compound & space group & functional & volume per atom [Å3/atom] \\
\hline
Y2HfAu6 & C2/m & r²SCAN & 20 \\
Sc3IrO & Cmcm & r²SCAN & 16 \\